Calculated properties

Compound & Symmetry & Theory & Energy relative to the R-3m structure [meV/atom] \\
\hline
Au$_2$Ag$_3$ & P2/m & MS-PBEl & -6.32 \\
CsVCl$_6$ & F-43m & DFT-r2SCAN & -5.40 \\